DFT results

formula & space group & method & unit cell volume (10 atoms) [Å³] & volume per atom [Å³] \\
\hline
CaPd2P2 & I4/mmm & optB88-vdW & 172.3 & 17.23 \\